When orthorhombic Fr3TcO4 (Pmn2_1, orthorhombic) is calculated with r²SCAN+rVV10 shifted to the HSE06 gap, the calculated absorption onset energy minus bandgap is 0.37 eV, the lowest photon energy with direct absorption coefficient α_dir ≥ 10 μm⁻¹ is 3.20 eV, the direct absorption coefficient at 589 nm is 1.6 per μm and the ideal solar conversion efficiency of a 0.5 micron thick PV cell without phonon-assisted absorption is 20.6 %.

When ZnCoCm2O6 (R-3) is calculated with r²SCAN+U shifted to the HSE06 gap, the calculated absorption onset energy minus bandgap is 0.10 eV, the lowest photon energy with direct absorption coefficient α_dir ≥ 10 μm⁻¹ is 2.90 eV, the direct absorption coefficient at 589 nm is 0.00 per μm and the ideal solar conversion efficiency of a 0.5 micron thick PV cell without phonon-assisted absorption is 7.6 %.

When orthorhombic AgPbUS4 (Imma, orthorhombic) is calculated with r²SCAN+rVV10 shifted to the HSE06 gap, the calculated absorption onset energy minus bandgap is 0.10 eV, the lowest photon energy with direct absorption coefficient α_dir ≥ 10 μm⁻¹ is 1.84 eV, the direct absorption coefficient at 589 nm is 19 per μm and the ideal solar conversion efficiency of a 0.5 micron thick PV cell without phonon-assisted absorption is 29.9 %.

When hexagonal LiBaBi (P6_3/mmc, hexagonal) is calculated with r²SCAN shifted to the HSE06 gap+SOC, the calculated absorption onset energy minus bandgap is 0.17 eV, the lowest photon energy with direct absorption coefficient α_dir ≥ 10 μm⁻¹ is 1.55 eV, the direct absorption coefficient at 589 nm is 36 per μm and the ideal solar conversion efficiency of a 0.5 micron thick PV cell without phonon-assisted absorption is 14.7 %.